DFT results

formula  symmetry  system  method  remark  result
orthorhombic TiNa2Rb2Te4  C222  -  v2-sregTM  doubtful  average electron effective mass 1.99 m_0
cubic Sn2Ag3Si3P6  I-43m  -  HSE06+SOC  -  intrinsic S at 300 K -237 uV/K; intrinsic S at 600 K -56 uV/K; intrinsic S at 900 K -8 uV/K
HfZr3Ru4  R-3m  (10-11) surface, ending in half a plane of Zr over Ru, Zr, Ru and Hf  r²SCAN  -  surface energy γ 2.63 J m⁻²
La8NiAl2  C2/m  -  r²SCAN  -  d_NN(La–Ni) 2.68 Å; shortest La–La distance 3.03 Å; d_NN(La–Al) 3.29 Å
Rb2NpO2F4  C2/m  -  r²SCAN  -  ΔE_hull 0.0 meV per atom; E_coh per atom 4.91 eV per atom; density ρ 5.33 g/cm³; E_form (SOC) -3.250 eV per atom
gamma-CaP2O6  Cc  -  r²SCAN  signs depend on the cell's orientation  piezoelectric coefficient d31 -2.1 pC/N; piezoelectric coefficient d32 2.1 pC/N; piezoelectric coefficient d33 0.0 pC/N; piezoelectric coefficient d35 2.1 pC/N
orthorhombic AgCs2I3  Pnma  Te_{I} defect  r2SCAN+rVV10, against HSE06's band edges  -  donor ionisation energy (E_C − E_D) 3.23 eV; acceptor ionisation energy (E_A − E_V) 1.69 eV; deepest defect transition level, from the nearer of the VBM and CBM 1.69 eV; E_peak of the acceptor emission 1.73 eV; classical capture barrier 1.86 eV
tetragonal Fe2B  I4/mcm  dilute O_{B} defect  r²SCAN  with a chemical potential of -0.73 eV for the replaced atom  solution energy relative to the elemental solute 0.11 eV
cubic InP  F-43m  V_{In}-Cd_{In} associate  HSE06  Cd_In–v_In can rearrange into a lower defect; at or just beyond a band edge in HSE06  (3-/4-) thermodynamic transition level above the valence band edge 1.45 eV; (3-/4-) thermodynamic transition level below the conduction band edge -0.10 eV
tetragonal RuHf4  I4/m  -  HSE06  -  volume per atom 20.3 Å³ per atom
LaIr2/InGaP2 (110) contact  -  -  r2SCAN with HSE06 band edges  this method failed its lab check  n-type Schottky barrier height 0.59 eV; p-type Schottky barrier height 1.15 eV
RbTlHg2Se4  I222  -  r2SCAN+rVV10  -  normalized first moment of the occupied Hg 5d projected density of states about the VBM -6.36 eV; electron occupation of the 4p subshell per selenium atom 4.8; normalized first moment of the occupied Se 4p projected density of states about the VBM -1.39 eV
Pm-3m YZn(100) on P-3m1 CaO2H2(0001), fit 2  -  -  r2SCAN+rVV10  -  d_min (film–substrate) 2.32 Å; interfacial dipole 2.97 eV
orthorhombic Ru3Ba4O10  Cmce  -  PBEsol+U  -  static ε_r 44.9
tetragonal ZrPbO4  I41/a  negative charge carriers (e⁻)  r2SCAN+SOC  -  300 K Seebeck coefficient when doped to 1e+18 carriers per cubic centimeter -385 uV/K; 300 K Seebeck coefficient when doped to 1e+19 carriers per cubic centimeter -197 uV/K; 300 K Seebeck coefficient when doped to 1e+20 carriers per cubic centimeter -62 uV/K
β-Ga2O3  -  V_{O}-N_{O} associate  HSE06  -  (3+/2+) thermodynamic transition level above the valence band edge 1.03 eV; (3+/2+) thermodynamic transition level below the conduction band edge 3.16 eV; (2+/1+) thermodynamic transition level above the valence band edge 1.42 eV; (2+/1+) thermodynamic transition level below the conduction band edge 2.76 eV; (1+/1-) thermodynamic transition level above the valence band edge 3.20 eV; (1+/1-) thermodynamic transition level below the conduction band edge 0.98 eV
CsEr3Se5  Pnma  -  HSEsol  4f levels left out  calculated direct gap E_g^dir 2.15 eV; calculated band gap with SOC 2.02 eV
Fe5IrAl6  Cmmm  -  r²SCAN  metallic, and in good metals electrons carry most of the heat  Pugh ratio (K/G) 1.67; longitudinal sound velocity 6.32 km/s; transverse sound velocity 3.65 km/s; Debye-averaged speed of sound 4.05 km/s; Debye temperature (Θ_D) 517 K; minimum phonon thermal conductivity 1.4 W m⁻¹ K⁻¹
tetragonal ordered Na0.5Li0.5InSe2  I-4  -  PBEsol+D3  -  calculated band gap 1.52 eV
Si channel with an a-Al0.5Sm0.5O1.09N0.27 dielectric  -  -  dielectric-dependent PBE0  a learned potential made the glass; this method failed its lab check; 4f levels left out  calculated gate dielectric bandgap 4.665 eV
YInSe3  Pnma  wavelength: 670, thickness: 2000, diameter: 20, bias: 3, gap: HSE06, bands: semilocal  a photodiode's simulation (drift-diffusion, with HSE06's gap and AMSET on r2SCAN's bands)  -  photodiode 3 dB bandwidth 1.88 GHz; quantum efficiency at a wavelength of 670 nm 100 %; bandwidth-efficiency product (BEP) 1.88 GHz; J_sat 314.1 A/cm²
cubic Ga3Ti  Pm-3m  -  r²SCAN  -  spectral reflectance R(λ) at 450 nm 50 %; spectral reflectance R(λ) at 550 nm 54 %; spectral reflectance R(λ) at 633 nm 48 %; spectral reflectance R(λ) at 650 nm 48 %
orthorhombic W6Ta5Hf  Immm  -  r²SCAN  -  Hf-5d N(E_F) per eV per Hf atom 0.75; Ta-5d N(E_F) per eV per Ta atom 0.52; W-5d N(E_F) per eV per W atom 0.91
SrRhPd2B  P4/mmm  -  r²SCAN  -  elastic tensor component C11 217 GPa; elastic tensor component C12 73.4 GPa; elastic tensor component C13 90.9 GPa; elastic tensor component C33 260 GPa; elastic tensor component C44 52.8 GPa; elastic tensor component C66 9.4 GPa